When Mn8TlO13 (space group R-3) is calculated with PBE+U (remark: another spin order may be lower), the magnetic moment per formula unit is 31.00 μB.
When CuAuTe (space group Pnma) is calculated with r2SCAN, the net moment is 0.00 μB/formula unit.
We ran r2SCAN on CuAu-ordered GaAlAs2 (space group P-4m2) and found that its magnetic moment is 0.00 μB per formula unit.
We ran r2SCAN on SrCeN2 (space group Pmm2) and found that its total spin moment is 0.00 μB/formula unit.